Computed values

r2SCAN meta-GGA run on interface between Pt3Au and a-HfO2 (remark: a learned potential made the glass; this method failed a lab check: effective work function on HfO₂) finished: effective work function = 5.059 eV